Q: What does GW (G0W0@r²SCAN) give for BaYCuS3 (Cmcm)?
A: The quasiparticle residue at the top of the valence band is 0.73 and the quasiparticle renormalization factor Z at the CBM is 0.80.

Task: estimate the GW (G0W0@r²SCAN) result for ordered Hf0.5Ti0.5O2 (No. 119).
Answer: quasiparticle residue at the top of the valence band 0.73 and quasiparticle renormalization factor Z at the CBM 0.74

Task: estimate the GW (G0W0@r²SCAN) result for double perovskite LiLa2TaO6.
Answer: quasiparticle residue at the top of the valence band 0.77 and quasiparticle renormalization factor Z at the CBM 0.81

Task: estimate the GW (G0W0@r²SCAN) result for Cu2ScO4 (No. 88).
Answer: quasiparticle residue at the top of the valence band 0.66 and quasiparticle renormalization factor Z at the CBM 0.66

Task: estimate the GW (G0W0@r²SCAN) result for SrCaAg2P2 (No. 164).
Answer: quasiparticle residue at the top of the valence band 0.75 and quasiparticle renormalization factor Z at the CBM 0.76

Q: What does GW (G0W0@r²SCAN) give for kiddcreekite Cu6SnWS8?
A: The quasiparticle residue at the top of the valence band is 0.70 and the quasiparticle renormalization factor Z at the CBM is 0.75.

Q: What does GW (G0W0@HSE06) give for ordered Hg0.25Cd0.75O (No. 31)?
A: The quasiparticle residue at the top of the valence band is 0.72 and the quasiparticle renormalization factor Z at the CBM is 0.79.

Task: estimate the GW (G0W0@r²SCAN) result for Sr2Ru3O8 (No. 12).
Answer: quasiparticle residue at the top of the valence band 0.67 and quasiparticle renormalization factor Z at the CBM 0.67

Task: estimate the GW (G0W0@r²SCAN) result for Ag2NiMnO4 (P2/m).
Answer: quasiparticle residue at the top of the valence band 0.69 and quasiparticle renormalization factor Z at the CBM 0.71

Q: What does GW (G0W0@r²SCAN) give for LiYb2Cl5 (No. 15)?
A: The quasiparticle residue at the top of the valence band is 0.61 and the quasiparticle renormalization factor Z at the CBM is 0.83.

Q: What does GW (G0W0@r²SCAN) give for Nb2O2F3 (No. 15)?
A: The quasiparticle residue at the top of the valence band is 0.71 and the quasiparticle renormalization factor Z at the CBM is 0.72.